O7 Pb2 Si2 Zn1 (P-42<sub>1</sub>m, #113) | r²SCAN | volume per atom 14.2 Å³/atom